formula  space group  system  method  remark  result
Ba5Ir2O9  P321  at 300 K  r²SCAN  -  upper cut-off frequency enclosing 50% of the integrated spectral thermal conductivity κ(ω) for 100 nm grains 45 cm^-1; upper cut-off frequency enclosing 90% of the integrated spectral thermal conductivity κ(ω) for 100 nm grains 160 cm^-1
triclinic CsB9H14 (cesium tetradecahydrononaborate)  P-1, #2  (100) surface, terminated by H (out of BH) over 2 H (out of B2H5), a half-occupied layer of H, a half-occupied layer of H, B2H3 (out of B2H5), B, B (out of BH) and BH, from the bulk band edges  HSE  -  surface electron affinity (EA) 1.73 eV
hexagonal NbNi2  P6/mmm, #191  at 12 GPa  r²SCAN  -  cell volume per atom 12.2 Å^3/atom
GdMoO4Cl  C2/m  at 300 K  r²SCAN  -  lattice thermal conductivity (κ_l) along [100] 1.8 W m⁻¹ K⁻¹; κ_ph ∥ b 1.7 W m⁻¹ K⁻¹; κ_L,c 2.0 W m⁻¹ K⁻¹
C3H8NNaO6S  P21/c  -  r2SCAN+rVV10  -  electron effective mass m* 17.00 m_e
Rh4NiIn5  P4/mmm  (110) surface, 8.8 Å film  HSE  doubtful: it includes the strain energy of another functional's geometry  surface energy γ 1.25 J m-2
cubic La6In2BCl  Fm-3m, #225  -  HSEsol  -  density ρ 5.88 g/cm^3; energy above the convex hull of competing phases 124 meV per atom
rhombohedral LiNbO3 (LN)  R3m, #160  -  r²SCAN  -  ⟨V_Bader⟩(Li) 4.0 Å^3; ⟨V_Bader⟩(Nb) 9.2 Å^3; ⟨V_Bader⟩(O) 16.2 Å^3
orthorhombic LaCuAs2  Fmm2, #42  -  r²SCAN  -  As 4s-band center vs. E_F (occupied states) -10.82 eV; As 4p PDOS per atom integrated over occupied states 3.7; As 4p-band center vs. E_F (occupied states) -2.98 eV
CrMn2GaC  P4/mmm  -  r²SCAN  -  formation energy from the elements -0.13 eV/atom
monoclinic LaInSe3  P2_1/m, #11  fixed YInSe3 cell  rev-vdW-DF2  -  calculated E_gap 1.35 eV
tetragonal ordered In0.5Al0.5P  I-42d, #122  Al vacancy (VAl)  r2SCAN with HSE06 band edges  -  (3+/1+) charge transition level above the VBM 0.47 eV; (3+/1+) charge transition level below the CBM 1.89 eV; (2−/3−) charge transition level above the VBM 1.60 eV; (2−/3−) charge transition level below the CBM 0.75 eV
trigonal La3RhAl3Ge2  P31m, #157  neutral Ge-on-Al antisite defect (GeAl), 27-atom supercell, referenced to the pure elements  HSE  doubtful: it includes the strain energy of another functional's geometry  ΔE_f 0.37 eV
orthorhombic CsAgCu2I4  I222, #23  -  r2SCAN+rVV10  -  ⟨V_Bader⟩(Cs) 37.8 Å^3; ⟨V_Bader⟩(Ag) 24.4 Å^3; ⟨V_Bader⟩(Cu) 19.6 Å^3; ⟨V_Bader⟩(I) 46.3 Å^3
Ga3AlAs4  R3m  on the lattice of Ga3AlP4  PET-OMAD-S+D3(BJ) (machine-learned potential)  -  lowest optical phonon frequency at Γ (imaginary shown as negative) 26.78 cm^-1
rhombohedral K2TlAsI6  R3, #146  -  GGA-PBEsol  -  formation energy from the elements -0.95 eV/atom
BiAsTeSe2  R3m  -  r2SCAN+SOC  The undoped crystal's own electrons and holes change the coefficient by 10 μV/K or more up to 10¹⁸ per cm³ at 300 K, up to 10¹⁹ at 600 K and up to 10²⁰ at 900 K, and the second set's often at heavier doping and lower temperature too. Those values, of which some even have their sign reversed, hang on the gap, and on giving electrons and holes the same relaxation time. r2SCAN usually makes a gap too narrow. HSE06 gives these bands a gap of 0.24 eV  n_i at 300 K 1.6e+17 per cm³; n_i at 600 K 2.6e+18 per cm³; n_i at 900 K 1.2e+19 per cm³
tetragonal Ba4BiPO  I4mm, #107  -  r2SCAN+rVV10 and r2SCAN  -  Raman shift Δν̃ of the most intense peak 72 cm^-1; percentage share of the strongest Raman line in the spectrum's area 37; Raman efficiency (strongest line) 1400 ×10⁻⁹ per cm per sr; combined scattering efficiency of all Raman-active modes 3600 ×10⁻⁹ per cm per sr; Tr(ε_∞)/3 8.02
monoclinic AgAlGe2O6  C2/c, #15  interstitial Ge (Ge_i)  r2SCAN with HSE06 band edges  further charges may be stable  (1+/0) charge transition level above the VBM 2.57 eV; donor ionization energy (1+/0) 0.67 eV
monoclinic K3Y2AcSe6  C2/m, #12  -  r2SCAN+rVV10  -  closest Y–Se contact distance 2.90 Å; closest Ac–Se contact distance 3.08 Å; closest K–Se contact distance 3.21 Å
hexagonal BN(0001) on top of orthorhombic RuP2(010)  -  -  r2SCAN+rVV10  -  interfacial work of separation 0.34 J m-2; shortest nearest-neighbour distance across the interface 3.28 Å; interface dipole -0.39 eV
tetragonal CeZrIn6(100) surface  P4/mmm, #123  -  GGA-PBEsol  -  surface energy γ 1.01 J m-2
4H-SiC  P63mc  Mg on Si's site next to interstitial F  r²SCAN  -  metastable (1−/2−) charge transition level above the VBM 1.89 eV; metastable (2−/3−) charge transition level above the VBM 1.78 eV
rhombohedral AlCrF6  R-3, #148  -  r2SCAN+U  -  electron mass m* in the basal (ab) plane 6.3 m_e; conduction-band effective mass along c 3.7 m_e